First-principles data

RuCo3Si4 in R3, rhombohedral | LDA | unit cell volume (hexagonal axes, 24 atoms) 265.2 Å³
Fe2ReN3 in P-6m2 | r2SCAN | unit cell volume (6 atoms) 57.12 Å³